DFT results

| Compound | Symmetry | Case | Theory | Result |
|---|---|---|---|---|
| Ge3Si2C | P3m1 | - | HSE06 | ΘD (elastic) 490.2 K |
| Ba4O3F2 | #12 | conduction electrons | HSE06 + SOC | peak thermoelectric power factor per relaxation time at 300 K for a thermopower magnitude of 100 μV/K or more 8.5 ×10¹⁰ W/(m K² s) |